DFT results

formula, space group, theory, result
mercury gallium sulfide (HgGa₂S₄), Ama2, r2SCAN, unit cell volume (Z = 4) 643.2 Å³
Tb₄GaSbS₉, Aea2, HSE06, unit cell volume 2653 Å³; number of atoms in the cell 120; volume per atom 22.11 Å³
Ba₃FeGe₅O₁₄, P1, PBE+U, unit cell volume (Z = 1) 347.1 Å³; volume per atom 15.09 Å³
CuVAl, I4mm, r2SCAN, unit cell volume (Z = 2) 78.41 Å³
Ba₃UZr₂O₉, P-3m1, r2SCAN+U, unit cell volume 237.0 Å³; number of atoms in the cell 15
AgAl₅, P4/mmm, optB88-vdW, unit cell volume 100.6 Å³; number of formula units Z 1
In₂GeO₂, C2/m, r2SCAN, unit cell volume 3082 Å³; number of formula units Z 32
PbCuOS, Pmmm, PBE, unit cell volume 73.62 Å³; number of atoms in the cell 4; volume per atom 18.40 Å³
Nb₆CN₅, P-3m1, HSE06, unit cell volume (Z = 1) 127.8 Å³
alpha-titanium, P6₃/mmc, PW91, unit cell volume (2 atoms) 34.57 Å³
lead borophosphate (PbBPO₅), P3₁21, r2SCAN, unit cell volume 285.4 Å³; number of atoms in the cell 24; volume per atom 11.89 Å³
AgNiPCl, R3m, SevenNet-0 (machine-learned potential), unit cell volume (hexagonal axes) 196.3 Å³; number of atoms in the cell 12
MoAg, R-3m, EAM (force field), "unit cell volume (hexagonal axes, Z = 3) 104.4 Å³"
Mo₃Rh₂Pt, P4/mmm, PBEsol, unit cell volume 86.80 Å³; number of formula units Z 1
MoSi2-type OsAl₂, -, "PET-OMat (a learned potential that was trained on PBE), at its own relaxed structure and not DFT's", unit cell volume (6 atoms) 84.60 Å³
RbAuSeSO₈, P1, HSE06, unit cell volume 196.4 Å³; number of atoms in the cell 12